Simulation summary

WNi9Ga2 (P4/mmm) / r2SCAN / volume of the conventional unit cell: 134.8 Å³ / number of atoms in the cell: 12
Ba2Cu2Cr2Te5S (Pm) / PBEsol / volume of the conventional unit cell: 309.7 Å³ / number of formula units Z: 1